Calculated properties

We ran r2SCAN on Cd2MgZn3Se6 (P1, no. 1) and found that its εs is 9.
When Ag2CdSiTe2Se2 (C2, no. 5) is calculated with r2SCAN and r2SCAN+rVV10, the εs is 11.
We ran r2SCAN and r2SCAN+rVV10 on BaSr2Te3 (Immm, no. 71) and found that its εs is 11.
We ran r2SCAN and r2SCAN+rVV10 on Cs3SbO4 (Pnma, no. 62) and found that its εs is 8.
We ran r2SCAN and r2SCAN+rVV10 on NH4BAsO4F (Cc, no. 9) and found that its εs is 6.
When MgZr(SO4)3 (R3c, no. 161) is calculated with r2SCAN (remark: has imaginary modes), the εs is 7.
We ran r2SCAN on CsKPdCl4 (Pmmm, no. 47) (+1.5% biaxial strain in the (001) plane) and found that its εs is 5.
When Cu2SiS3 (Cmc2_1, no. 36) is calculated with r2SCAN, the εs is 10.
We ran r2SCAN and r2SCAN+rVV10 on As2Se2S (C2/m, no. 12) and found that its εs is 44.
When NaGdCoWO6 (P2_1, no. 4) is calculated with r2SCAN+U and HSE06, the εs is 18.
When Mn2Ga2S5 (P-3m1, no. 164) is calculated with r2SCAN+rVV10 and PBEsol+U, the εs is 12.
When YAG (Y3Al5O12) (Ia-3d) is calculated with PBE, the εs is 12. Experimentally, it has a static permittivity of 10.6 (garnet).
When AlNb3(AsO4)6 (R3, no. 146) is calculated with r2SCAN, the εs is 12.
We ran PBEsol+U on double perovskite Ca2FeReO6 and found that its εs is 26.
We ran PBEsol+U on Na2Cu5Si4O14 (P-1, no. 2) and found that its εs is 6.
When Ba3AlS4Br (Pnma, no. 62) is calculated with r2SCAN and r2SCAN+rVV10, the εs is 12.
When Ca3Sn2O7 (Cmc2_1, no. 36) is calculated with r2SCAN, the εs is 14.
We ran r2SCAN on NaBrF2 (P6_3/mmc, no. 194) and found that its εs is 6.
We ran PBE+D3 on Be2(BO3)(OH) (Pbca) and found that its εs is 5.
We ran PBEsol on 4H-ZnS (P63mc) (started as P63mc) and found that its εs is 9. As measured, ZnS (phase not stated) has a static permittivity of 8.32.
When ZnCo(PO4)(OH) (P-1) is calculated with r2SCAN+U and HSE06, the εs is 6.
We ran PBEsol on Na2HgSnSe2S2 (C2, no. 5) (remark: doubtful) and found that its εs is 11.
We ran r2SCAN on Na3GaB4O9 (P21/m) and found that its εs is 6.
When Fr4HfTe4 (I-42m, no. 121) is calculated with PBEsol, the εs is 8.